{"formula": "Hf3IrPt2Sn3", "sg": "Imm2", "case": "spin polarisation off", "xc": "DFT (PBE)", "energy of formation [eV/atom]": -0.87}
{"formula": "Ta5RuB4", "sg": "Pmm2", "xc": "DFT (PBE)", "energy of formation [eV/atom]": -0.70}
{"formula": "half-Heusler MgCuSn", "xc": "DFT (r2SCAN)", "energy of formation [eV/atom]": 0.09}
{"formula": "natroaphthitalite (KNa3(SO4)2)", "xc": "r2SCAN+rVV10", "energy of formation [eV/atom]": -2.02}